First-principles data

Compound	Symmetry	Case	Theory	Remark	Result
rhombohedral PuBaF6	R-3m, No. 166	-	r2SCAN+U	-	energy above hull 108 meV/atom; density 3.82 g/cm³
monoclinic V2HfO6	C2/m, No. 12	-	r2SCAN+U	-	energy above hull 57 meV/atom; density 5.10 g/cm³; formation energy with spin-orbit coupling -2.885 eV/atom
Pd3MnS4	P42/m	-	PBEsol+DMFT	-	largest lasting moment of a d shell in the paramagnet 4.336 μB; largest instantaneous moment of a d shell 4.404 μB
tetragonal BSi2As	I-42d, No. 122	-	r²SCAN	doubtful: the gap is so narrow that the bands may be inverted	mean electron effective mass 0.29 electron masses
trigonal Be2CaP2	P-3m1, No. 164	electrons in the conduction band	HSE06 with spin–orbit coupling	-	highest power factor over relaxation time (300 K) 32 ×10¹⁰ W/(m K² s); highest power factor over relaxation time (600 K) 69 ×10¹⁰ W/(m K² s); highest power factor over relaxation time (900 K) 100 ×10¹⁰ W/(m K² s)
rhombohedral ScTl2CsCl6	R-3, No. 148	-	r2SCAN+rVV10	-	hole mass (in the ab plane) 1.9 m_e; hole mass (along c) 7.7 m_e
melt-quenched amorphous Hf0.54Si0.24Sr0.11Zr0.11Ox	-	-	r2SCAN+rVV10	a learned potential made the glass	Cahill-Pohl minimum thermal conductivity at 300 K 0.89 W/(m K); Cahill-Pohl minimum thermal conductivity at high temperature 0.98 W/(m K); longitudinal speed of sound 4.75 km/s; transverse speed of sound 2.54 km/s
Ba2Mg12Si7	P-6	-	r²SCAN	-	formation energy -0.29 eV per atom